Calculated properties

the ML InSe/W (100) interface was studied in r2SCAN+rVV10 with HSE06 band edges (remark: the sheet didn't stay whole; this method failed a lab check: a barrier's change between two contacts, against spectra), where its electron barrier equals 1.01 eV and its hole barrier equals 1.402 eV.